Calculations on ordered YSn₁.₅Si₀.₅ (C222₁, no. 20) with HSE06 yield a cell volume V of 625.9 Å³ and a number of atoms in the cell of 24.
With PET-OMat-S (machine-learned potential), we obtain for CLaSc (Pmmn, no. 59) a cell volume V of 138.4 Å³, a number of atoms in the cell of 6 and a volume per atom of 23.06 Å³.
Calculations on ordered Sn₀.₅Si₀.₅O₂ (Cmmm, no. 65) with SevenNet-l3i5 (machine-learned potential) yield a cell volume V of 121.8 Å³ and a number of atoms in the cell of 12.
With HSE06+D3, we obtain for Al₄CdSSb₄ (R3m, no. 160) a cell volume V (hexagonal axes, Z = 3) of 823.5 Å³.
Calculations on titania-II with PET-MAD-S 1.6 (machine-learned potential) yield a cell volume V of 122.7 Å³, a number of formula units Z of 4 and a volume per atom of 10.22 Å³.
With PBE, we obtain for ClCs₂I₅Sn (I4mm, no. 107) a cell volume V (18 atoms) of 844.5 Å³ and a volume per atom of 46.92 Å³.
With SevenNet-l3i5 (machine-learned potential), we obtain for NbO₄V (F222, no. 22) a cell volume V of 309.7 Å³ and a number of atoms in the cell of 24.
With PET-MAD-S 1.6 (machine-learned potential), we obtain for InB3Sb4 (Pm) a cell volume V of 173.0 Å³ and a number of formula units Z of 1.
With PBE+D3(BJ), we obtain for BiSbTe3 (R3m) a cell volume V (hexagonal axes, Z = 3) of 487.8 Å³.
With r2SCAN, we obtain for Cl₃O₁₀Te₂Y₅ (C2/m, no. 12) a cell volume V of 670.0 Å³ and a number of atoms in the cell of 40.
Calculations on AgCl₃F₃SnTl (P1, no. 1) with PBEsol yield a cell volume V of 218.0 Å³, a number of formula units Z of 1 and a volume per atom of 24.22 Å³.
With r2SCAN, we obtain for ferroelectric lithium metatantalate a cell volume V (hexagonal axes, 30 atoms) of 315.3 Å³.
Calculations on Ba₃OTe₂ (P3̄m1, no. 164) with SevenNet-0 (machine-learned potential) yield a cell volume V (Z = 1) of 213.5 Å³.
With r²SCAN+U, we obtain for Cr₂Mg₂O₇ (C2/m, no. 12) a cell volume V (Z = 2) of 257.8 Å³.
Calculations on MnFeCo2 (Immm) with PET-OMat-S (machine-learned potential) yield a cell volume V of 92.12 Å³ and a number of atoms in the cell of 8.
Calculations on tetragonal cobalt monoselenide with PBE yield a cell volume V (Z = 2) of 76.60 Å³.